MgHgS2 [#166], antimony-for-sulfur substitution (Sb(S)), 1 of 14 replaced / DFT (PBEsol) / net spin moment of the cell: 0.999 μB / largest spin moment on one atom: 0.264 μB